crystal & functional & remark & electron barrier [eV] & hole barrier [eV] \\
\hline
P4/nmm TaMoN(001) on P63mc CdS(11-20) & r2SCAN+rVV10 with HSE06 band edges & this method failed a lab check: a barrier's change between two metals on one substrate & 0.285 & 1.91 \\
tetragonal V$_{3}$S(110)/tetragonal Ga$_{2}$AsP(100) [zincblende (110)] interface & r2SCAN+rVV10 with HSE06 band edges & this method failed a lab check: a barrier's change between two metals on one substrate & 0.99 & 0.77 \\
Au3Zn on 4H-SiC(000-1) & r2SCAN with HSE06 band edges & this method failed its lab check & 1.90 & 1.23 \\
cubic TbMg(100)/cubic GeTe(100) interface & r2SCAN+rVV10 with HSE06 band edges & this method failed a lab check: a barrier's change between two metals on one substrate; 4f levels left out & 0.38 & -0.10 \\